## monoclinic VMoSiGe₃ (space group Cm)
PBEsol results
computed electronic band gap: 0.00 eV

## rhombohedral Cr₂Co₃Sn₂ (space group R3m)
PBEsol results
cell volume per atom: 14.0 Å³/atom

## trigonal EuGaTeO₆ (space group P3̄1c)
r²SCAN results
mh* (ab plane): 4.8 mₑ
hole eff. mass (c direction): 4.2 mₑ

## wurtzite-derived ZnSiN₂, substitutional Ru impurity at the Zn site (RuZn), x_Ru = 25%
r²SCAN results
total spin moment per cell: 2 μ_B

## rhombohedral In₂CoNiSb₂ (space group R3m), (101̄0)-plane biaxial strain: +1%, cell clamped out of plane
r²SCAN results
mean nearest-neighbor separation: 2.673 Å
minimum distance from Co to its nearest neighbors: 2.667 Å
longest center-to-vertex distance in the Co coordination polyhedron: 2.685 Å

## C17H15NO5 (space group P-1)
r²SCAN+rVV10 results
mean Bader effective charge QB of C: 0.18 e
mean Bader effective charge QB of H: 0.08 e
mean Bader effective charge QB of O: -0.91 e
mean Bader effective charge QB of N: 0.36 e

## tetragonal MgCoSn (space group P4/nmm)
r²SCAN results
Curie-Weiss temperature θCW: -295 K

## 1T-SnSe₂, substitutional Bi impurity at the Se site (BiSe), substituted fraction x = 1/18
MS-B86bl results
remark: doubtful: it includes the strain energy of another functional's geometry
ΔE_sub: 1.62 eV